DFT results

* cubic Rb<sub>2</sub>PbCl<sub>6</sub> (rubidium hexachloroplumbate(IV)) (Fm-3m, #225): r²SCAN+rVV10 mean energy of the filled chlorine 3p states measured from the valence band edge -1.12 eV
* MgMnIn2Br6 (P-1): r²SCAN+U+rVV10 mean energy of the filled bromine 4p states measured from the valence band edge -2.26 eV
* trigonal Cs<sub>3</sub>Li<sub>2</sub>NpBr<sub>9</sub> (P-3m1, #164): r²SCAN+U mean energy of the filled bromine 4p states measured from the valence band edge -1.45 eV
* CsSrBiBr6 (P312): r²SCAN+rVV10 mean energy of the filled bromine 4p states measured from the valence band edge -1.10 eV
* orthorhombic Tl<sub>2</sub>VBr<sub>5</sub> (Cmcm, #63): r²SCAN+U+rVV10 mean energy of the filled bromine 4p states measured from the valence band edge -1.95 eV
* monoclinic LaAgMgTe<sub>3</sub> (P2<sub>1</sub>/m, #11): r²SCAN+rVV10 mean energy of the filled tellurium 5s states measured from the valence band edge -10.79 eV, Te 5p electron count per atom (filled states) 4.8, mean energy of the filled tellurium 5p states measured from the valence band edge -2.26 eV
* rhombohedral Tl<sub>4</sub>YNp<sub>3</sub>S<sub>8</sub> (R-3m, #166): r²SCAN+rVV10 mean energy of the filled neptunium 5f states measured from the valence band edge -0.77 eV, S 3p electron count per atom (filled states) 4.6, mean energy of the filled sulfur 3p states measured from the valence band edge -3.43 eV
* triclinic TlAuI<sub>6</sub> (P-1, #2): r²SCAN+rVV10 mean energy of the filled iodine 5p states measured from the valence band edge -1.85 eV
* CeI2Br6 (C2/c): r²SCAN+rVV10 mean energy of the filled bromine 4p states measured from the valence band edge -2.36 eV
* orthorhombic TlMnBr<sub>3</sub> (Pnma, #62): r²SCAN+U+rVV10 mean energy of the filled bromine 4p states measured from the valence band edge -2.16 eV
* monoclinic RbKSiTe<sub>2</sub>Se (C2/m, #12): r²SCAN+rVV10 mean energy of the filled tellurium 5s states measured from the valence band edge -10.27 eV, Te 5p electron count per atom (filled states) 4.6, mean energy of the filled tellurium 5p states measured from the valence band edge -1.68 eV, Se 4p electron count per atom (filled states) 4.9, mean energy of the filled selenium 4p states measured from the valence band edge -1.80 eV
* trigonal HgGeS (P3m1, #156): r²SCAN+rVV10 mean energy of the filled sulfur 3p states measured from the valence band edge -3.68 eV
* triclinic BaCu<sub>2</sub>SiSeS<sub>3</sub> (P1, #1): DFT-r2SCAN mean energy of the filled selenium 4p states measured from the valence band edge -3.00 eV, S 3p electron count per atom (filled states) 4.9, mean energy of the filled sulfur 3p states measured from the valence band edge -3.70 eV
* triclinic HgNiPaSe<sub>3</sub> (P-1, #2): r²SCAN+rVV10 mean energy of the filled protactinium 5f states measured from the valence band edge -1.69 eV, Se 4p electron count per atom (filled states) 4.3, mean energy of the filled selenium 4p states measured from the valence band edge -3.13 eV
* monoclinic BiMgS<sub>2</sub>Cl (C2/m, #12): DFT-r2SCAN mean energy of the filled chlorine 3p states measured from the valence band edge -2.36 eV
* tetragonal Cs<sub>2</sub>ThIBr<sub>5</sub> (I4mm, #107): r²SCAN+rVV10 mean energy of the filled iodine 5p states measured from the valence band edge -0.76 eV, Br 4p electron count per atom (filled states) 5.4, mean energy of the filled bromine 4p states measured from the valence band edge -1.52 eV